DFT results

ZnBeS2 [R3m, rhombohedral] was studied in MPB, on r²SCAN with the gap of HSE06, where its minimum center-to-center spacing of two waveguides at a wavelength of 1550 nm equals 1923 nm.